First-principles data

r²SCAN+rVV10 predicts that C9H4ClErN2O8 in P-1 has an erbium 5d occupation number per atom of 1.1, a centre of gravity of the occupied Er 5d states with respect to the top of the valence band of -5.27 eV, a carbon 2p occupation number per atom of 2.5, a centre of gravity of the occupied C 2p states with respect to the top of the valence band of -5.08 eV, an oxygen 2p occupation number per atom of 4.6 and a centre of gravity of the occupied O 2p states with respect to the top of the valence band of -4.25 eV.